{"compound": "NiYB₂", "space_group": "#38", "method": "HSEsol", "lowest optical phonon at the zone centre (negative if imaginary) [cm⁻¹]": 143.7}